Computed values

We ran r2SCAN on ordered Cd₀.₈₇₅Zn₀.₁₂₅Te (F4̄3m, #216) and found that its Frohlich mass (hole) is 0.57 m_e and its Frohlich mass (electron) is 0.096 m_e.